First-principles data

Crystal	Symmetry	Functional	Remark	Result
monoclinic LiOH·H2O	C2/m	r2SCAN+rVV10	-	unit-cell volume (24 atoms) 175.7 Å³; volume per atom 7.320 Å³
hexagonal NiCu	P-6m2	PET-OMat-S (machine-learned potential)	-	unit-cell volume 22.39 Å³; number of formula units Z 1
SmErPt	Pnma	DFT (r2SCAN)	-	unit-cell volume (Z = 4) 299.9 Å³
orthorhombic Ba	Fddd	DFT (r2SCAN)	-	unit-cell volume 526.0 Å³; number of atoms in the cell 8
scheelite-type YVO4	I41/a	DFT (PBEsol)	-	unit-cell volume 278.9 Å³; number of formula units Z 4; volume per atom 11.62 Å³
tetragonal Mg4SSeTe2	P-42m	DFT (LDA)	-	unit-cell volume (8 atoms) 224.8 Å³
tetragonal YPt3Ge	P4mm	DFT (PBEsol)	-	unit-cell volume 91.53 Å³; number of atoms in the cell 5
monoclinic Cs2SiS3	C2/m	r2SCAN+rVV10	-	unit-cell volume 779.5 Å³; number of atoms in the cell 24
ZnSnSb2	I-42d	r2SCAN+SOC	-	unit-cell volume (Z = 4) 505.2 Å³
Nb3W3Mo3Mn2Fe	Imm2	DFT (r2SCAN)	doubtful	unit-cell volume 361.6 Å³; number of atoms in the cell 24
cubic perovskite SrZrO3	-	DFT (PBE)	-	unit-cell volume (Z = 1) 72.64 Å³
Cu3PS4	P63mc	r2SCAN+rVV10	-	unit-cell volume 270.9 Å³; number of atoms in the cell 16
Sr2CdHg	Fm-3m	DFT (LDA)	-	unit-cell volume (16 atoms) 462.0 Å³
monoclinic SbFeO2F2	C2/c	DFT (r2SCAN)	-	unit-cell volume (Z = 4) 314.7 Å³
cinnabar HgTe	-	DFT (r2SCAN)	-	unit-cell volume 196.6 Å³; number of formula units Z 3; volume per atom 32.76 Å³
rhombohedral Nb2W5	R-3m	AM05	-	unit-cell volume (hexagonal axes) 335.8 Å³; number of atoms in the cell 21
SrSi2	P4332	DFT (LDA)	-	unit-cell volume (12 atoms) 265.1 Å³
tetragonal FeNi3	I4/mmm	DFT (PBEsol)	-	unit-cell volume 84.76 Å³; number of atoms in the cell 8
orthorhombic NbFeBe4	Cmmm	DFT (r2SCAN)	-	unit-cell volume (12 atoms) 121.6 Å³
rhombohedral MgSc2O	R-3m	DFT (PBEsol)	-	unit-cell volume (hexagonal axes, 12 atoms) 202.3 Å³
orthorhombic CeNi	Cmcm	DFT (r2SCAN)	-	unit-cell volume 164.0 Å³; number of atoms in the cell 8; volume per atom 20.50 Å³
orthorhombic TaNbVN3	Amm2	DFT (PBEsol)	-	unit-cell volume (Z = 2) 119.3 Å³
orthorhombic Pb3TiO5	Pmc21	DFT (r2SCAN)	-	unit-cell volume (18 atoms) 301.7 Å³
MgZrCuAg	F-43m	mBEEF	-	unit-cell volume (Z = 4) 278.6 Å³